{"formula": "Mg3In2Al", "sg": "Cmmm", "xc": "r2SCAN meta-GGA", "field gradient Vzz (In) [×10²¹ V/m²]": -3.81, "field gradient's asymmetry (In)": 0.26, "quadrupole coupling size (In) [MHz]": 71.1, "highest NQR line (In) [MHz]": 11.8, "field gradient Vzz (Al) [×10²¹ V/m²]": -0.67, "field gradient's asymmetry (Al)": 0.21}
{"formula": "Bi₂Te₃", "sg": "#12", "case": "interstitial Bi (Biᵢ), optimal growth conditions for forming the defect", "xc": "r²SCAN+rVV10 with HSE06 band edges", "remark": "further charges may be stable; From another starting structure this defect rearranged the whole cell, so a lower form exists, its energies are upper limits, and its levels may be wrong", "formation energy with Fermi level in mid gap [eV]": 0.60}
{"formula": "TlPb₂PuBr₈", "sg": "#10", "xc": "r²SCAN+U", "sizes of spin moments (with spin-orbit coupling, Pu) [μB]": 4.64, "net spin moment (with spin-orbit coupling) [μB per formula unit]": 4.85}
{"formula": "K(NH₃)₂NH₂", "sg": "#20", "xc": "r²SCAN+rVV10 and r²SCAN", "remark": "signs depend on the cell's orientation", "piezoelectric strain coefficient (d14) [pC/N]": -1.5, "piezoelectric strain coefficient (d25) [pC/N]": -1.3, "piezoelectric strain coefficient (d36) [pC/N]": -8.3}
{"formula": "Hg₂TeS", "sg": "#115", "xc": "r²SCAN+rVV10", "energy of formation [eV per atom]": -0.1}
{"formula": "CuSeO₄·5H₂O (011) surface", "sg": "#2", "case": "O (out of OH₂) termination above 2 H (out of OH₂) and H", "xc": "r²SCAN+rVV10", "filled surface states above valence top [eV]": 0.10, "empty surface states below conduction bottom [eV]": 0.22, "tensile surface stress averaged over directions [N/m]": 0.5}
{"formula": "Ra₂BiI", "sg": "#166", "xc": "r²SCAN+rVV10", "field gradient Vzz (I) [×10²¹ V/m²]": -4.86, "field gradient's asymmetry (I)": 0.00, "quadrupole coupling size (I) [MHz]": 80.8, "highest NQR line (I) [MHz]": 24.2}
{"formula": "LaAlWO6", "sg": "P312", "xc": "HSE06 hybrid DFT", "calculated band gap [eV]": 4.6}
{"formula": "hexagonal AuSn(101̄0) on an orthorhombic CaZrO₃(010) substrate", "xc": "r²SCAN+rVV10 with HSE06 band edges", "remark": "this method failed a lab check: a barrier's change between two metals on one substrate", "electron barrier [eV]": 1.54, "hole barrier [eV]": 4.09}
{"formula": "V(CO₃)₂", "sg": "#15", "xc": "r²SCAN+U", "mean electron mass [electron masses]": 3.80}
{"formula": "Fr₂SiAs₂", "sg": "#72", "xc": "r²SCAN+rVV10", "energy above hull [meV/atom]": 0.0, "density [g/cm³]": 5.68, "formation energy with spin-orbit coupling [eV/atom]": -0.575}
{"formula": "Ca₃CTe", "sg": "#221", "xc": "r²SCAN+rVV10", "calculated band gap [eV]": 0.0}